Simulation summary

| compound | functional | remark | result |
|---|---|---|---|
| F-43m aluminum arsenide (110)/Pna21 bismuth indate (100) stack | r2SCAN+rVV10 with HSE06 band edges | - | valence band offset of AlAs with respect to BiInO3 1.31 eV |
| Cmcm Sr3Sn2O7(100) on P21/c La2Si2O7(001) | r2SCAN+rVV10 with HSE06 band edges | - | valence band offset of Sr3Sn2O7 with respect to La2Si2O7 0.87 eV; conduction band offset of Sr3Sn2O7 with respect to La2Si2O7 -1.95 eV |
| Fm-3m barium telluride (100)/R-3m RbDyO2 (0001) stack | r2SCAN+rVV10 with HSE06 band edges | 4f levels left out | valence band offset of BaTe with respect to RbDyO2 -1.32 eV; conduction band offset of BaTe with respect to RbDyO2 -4.31 eV |
| R-3m gallium germanium telluride (0001)/Pnma La2TiO5 (001) stack | r2SCAN+rVV10 with HSE06 band edges | - | valence band offset of GaGeTe with respect to La2TiO5 1.77 eV; conduction band offset of GaGeTe with respect to La2TiO5 -2.52 eV |
| P63/mmc sodium phosphide (0001)/Fd-3m silicon (111) stack, coincidence cell 2 | r2SCAN+rVV10 with HSE06 band edges | - | valence band offset of Na3P with respect to Si -1.11 eV; conduction band offset of Na3P with respect to Si -1.07 eV |
| Fm-3m potassium iodide (100)/R-3m Ge4As2Te7 (0001) stack | r2SCAN+rVV10 with HSE06 band edges | - | valence band offset of KI with respect to Ge4As2Te7 -1.64 eV; conduction band offset of KI with respect to Ge4As2Te7 2.91 eV |
| I-42d CuAlSe2(110) on P-4m2 AlGaAs2(100) [zincblende (110)] | r2SCAN+rVV10 | not checked against measurements | valence band offset of CuAlSe2 with respect to AlGaAs2 -0.07 eV; conduction band offset of CuAlSe2 with respect to AlGaAs2 0.08 eV |
| Pm-3m Sr3BiN (110)/Pnma antimony trisulfide (101) stack | r2SCAN+rVV10 with HSE06 band edges | - | valence band offset of Sr3BiN with respect to Sb2S3 1.69 eV; conduction band offset of Sr3BiN with respect to Sb2S3 0.63 eV |
| Fm-3m K2Se(111) on R-3m GaGeTe(0001) | r2SCAN+rVV10 with HSE06 band edges | - | valence band offset of K2Se with respect to GaGeTe 0.19 eV; conduction band offset of K2Se with respect to GaGeTe 2.34 eV |
| Fm-3m HfO2(111) on F-43m CdTe(111)A, fit 2 | r2SCAN+rVV10 with HSE06 band edges | - | valence band offset of HfO2 with respect to CdTe -3.44 eV; conduction band offset of HfO2 with respect to CdTe 0.702 eV |
| Fm-3m Ar(110) on Pnma Ca3SiO(001) | r2SCAN+rVV10 with HSE06 band edges | - | valence band offset of Ar with respect to Ca3SiO -9.67 eV; conduction band offset of Ar with respect to Ca3SiO 0.192 eV |
| I-42d cadmium tin arsenide (101)/I4/mmm Ba2ZnN2 (110) stack | r2SCAN+rVV10 with HSE06 band edges | - | valence band offset of CdSnAs2 with respect to Ba2ZnN2 0.30 eV; conduction band offset of CdSnAs2 with respect to Ba2ZnN2 -0.69 eV |
| Pnma barium bromide (001)/P3221 silica (10-10) stack | r2SCAN+rVV10 with HSE06 band edges | - | valence band offset of BaBr2 with respect to SiO2 1.50 eV; conduction band offset of BaBr2 with respect to SiO2 -1.17 eV |
| Fm-3m sodium fluoride (100)/I4/mmm tin(IV) fluoride (001) stack | r2SCAN+rVV10 with HSE06 band edges | - | valence band offset of NaF with respect to SnF4 3.99 eV; conduction band offset of NaF with respect to SnF4 7.29 eV |
| Fm-3m NaCl(110) on Fm-3m CeO2(110) | r2SCAN+rVV10 with HSE06 band edges | - | valence band offset of NaCl with respect to CeO2 0.12 eV; conduction band offset of NaCl with respect to CeO2 3.33 eV |
| Fm-3m lithium chloride (100)/P-4m2 CdZnTe2 (100) [zincblende (110)] stack | r2SCAN+rVV10 with HSE06 band edges | - | valence band offset of LiCl with respect to CdZnTe2 -2.51 eV; conduction band offset of LiCl with respect to CdZnTe2 3.86 eV |
| P-4m2 InGaAs2 (100) [zincblende (110)]/F-43m cadmium selenide (110) stack | r2SCAN+rVV10 with dielectric-dependent hybrid r2SCAN band edges | not checked against measurements | valence band offset of InGaAs2 with respect to CdSe 1.06 eV; conduction band offset of InGaAs2 with respect to CdSe -0.10 eV |
| R-3m RbSmO2 (0001)/P42/mnm tin dioxide (100) stack | r2SCAN+rVV10 with HSE06 band edges | 4f levels left out | valence band offset of RbSmO2 with respect to SnO2 2.75 eV; conduction band offset of RbSmO2 with respect to SnO2 4.79 eV |
| P63/mmc molybdenum disulfide (0001)/Fd-3m germanium (111) stack | r2SCAN+rVV10 with HSE06 band edges | - | valence band offset of MoS2 with respect to Ge -0.451 eV; conduction band offset of MoS2 with respect to Ge 0.325 eV |
| I-42d ZnSnP2(100) on P-4m2 AlGaAs2(001) [zincblende (100)], fit 2 | HSE | not checked against measurements | valence band offset of ZnSnP2 with respect to AlGaAs2 -0.06 eV; conduction band offset of ZnSnP2 with respect to AlGaAs2 -0.11 eV |
| Fd-3m MgAl2O4(111) on R-3m Ba3As2O8(0001) | r2SCAN+rVV10 with HSE06 band edges | - | valence band offset of MgAl2O4 with respect to Ba3As2O8 1.26 eV; conduction band offset of MgAl2O4 with respect to Ba3As2O8 2.26 eV |
| F-43m gallium phosphide (100)/R-3 calcium stannate (10-14) stack, coincidence cell 2 | r2SCAN+rVV10 with HSE06 band edges | - | valence band offset of GaP with respect to CaSnO3 3.30 eV; conduction band offset of GaP with respect to CaSnO3 0.708 eV |
| Pm-3m thallium bromide (110)/P63/mmc InGaO3 (11-20) stack | r2SCAN+rVV10 with HSE06 band edges | - | valence band offset of TlBr with respect to InGaO3 1.29 eV |
| I-42d copper aluminum diselenide (110)/F-43m zinc selenide (110) stack | r2SCAN+rVV10 with HSE06 band edges | - | valence band offset of CuAlSe2 with respect to ZnSe 0.366 eV; conduction band offset of CuAlSe2 with respect to ZnSe 0.334 eV |
| Fm-3m chromium nitride (100)/Fm-3m magnesium oxide (100) stack | r2SCAN+rVV10 with HSE06 band edges | - | valence band offset of CrN with respect to MgO 3.24 eV; conduction band offset of CrN with respect to MgO -1.83 eV |
| P-3m1 barium magnesium niobate (10-12)/I-42d cadmium germanium arsenide (101) stack | r2SCAN+rVV10 with HSE06 band edges | - | valence band offset of Ba3MgNb2O9 with respect to CdGeAs2 -2.52 eV; conduction band offset of Ba3MgNb2O9 with respect to CdGeAs2 1.28 eV |
| P63mc KSnAs (10-10)/P4mm barium titanate (100) stack | r2SCAN+rVV10 with HSE06 band edges | - | valence band offset of KSnAs with respect to BaTiO3 3.36 eV; conduction band offset of KSnAs with respect to BaTiO3 0.935 eV |
| P63/mmc BN(0001) on P-4m2 InGaSb2(100) [zincblende (110)] | r2SCAN+rVV10 with HSE06 band edges | - | valence band offset of BN with respect to InGaSb2 -2.68 eV; conduction band offset of BN with respect to InGaSb2 2.72 eV |
| I-42d MgSiAs2(100) on P63/mmc MoTe2(0001) | r2SCAN+rVV10 with HSE06 band edges | - | valence band offset of MgSiAs2 with respect to MoTe2 -0.165 eV; conduction band offset of MgSiAs2 with respect to MoTe2 0.383 eV |
| P63/mmc lanthanum fluoride selenide (0001)/R3m Sb2TeSe2 (0001) stack | r2SCAN+rVV10 with HSE06 band edges | - | valence band offset of LaSeF with respect to Sb2TeSe2 0.405 eV; conduction band offset of LaSeF with respect to Sb2TeSe2 2.35 eV |
| I-42d copper gallium sulfide (110)/P-4m2 Si3Ge (112) [diamond structure (110)] stack | r2SCAN+rVV10 | not checked against measurements | valence band offset of CuGaS2 with respect to Si3Ge -0.46 eV |
| P3121 GeO2(10-10) on Cm ScAl3N4(010) [wurtzite (11-20)] | r2SCAN+rVV10 with HSE06 band edges | - | valence band offset of GeO2 with respect to ScAl3N4 -1.35 eV; conduction band offset of GeO2 with respect to ScAl3N4 -0.962 eV |